compound  symmetry  theory  result
NiCu2  P-3m1  GGA-PBEsol  unit cell volume 32.77 Å³; number of formula units Z 1
Hf3TiO8  I-42m  r²SCAN  cell volume V 261.5 Å³; number of formula units Z 2
Cr3MoC2  Fmm2, no. 42  r²SCAN  volume of the unit cell 232.3 Å³; number of atoms in the cell 24
Pt6Si  P4/mmm  r²SCAN  unit cell volume 107.9 Å³; number of formula units Z 1